Simulation summary

Crystal	Space group	Theory	Result
TlAlSe2	I4/mcm	r2SCAN+rVV10	vibrational entropy S_vib at T = 50 K 41.6 J/(mol K); vibrational entropy S_vib at T = 100 K 81.2 J/(mol K); vibrational entropy S_vib at T = 200 K 135.2 J/(mol K); vibrational entropy S_vib at T = 298 K 171.2 J/(mol K); vibrational entropy S_vib at T = 600 K 238.4 J/(mol K); vibrational entropy S_vib at T = 1000 K 288.8 J/(mol K)
Ti6CN5	C2/m	r2SCAN	E_hull 0.0 meV atom⁻¹; atomization energy per atom 6.78 eV/atom; DOS at the Fermi level 0.34 per eV per atom; γ_bare 9.7 mJ/(mol K²); density 5.33 g/cc